Cs2PbN2O6Cl2 in #141 was studied in r2SCAN, where its mh (∥ ab) equals 0.28 mₑ.
Within r2SCAN, BaF3 in #59 is found to have a spacing between the uppermost valence band and the next one of like spin of 0.09 eV.
Within PBEsol, MnNaKH6 in #129 (remark: doubtful) is found to have a reciprocal of the direction-averaged inverse hole effective mass of 2.063 mₑ.
Within r2SCAN, Ta12Cr in R-3m is found to have a 400–700 nm absorption cross section per volume of a sphere in water in the small-particle limit of 11 μm²/μm³ and a 700–1350 nm absorption cross section per volume of a sphere in water in the small-particle limit of 3.1 μm²/μm³.